DFT results

r²SCAN+rVV10 with HSE06 band edges run on Hf₂S(0001) [P6₃/mmc]/Li₃PO₄(100) [Pnma] interface (remark: this method failed a lab check: a barrier's change between two metals on one substrate) finished: electron barrier = 2.60 eV, hole barrier = 5.37 eV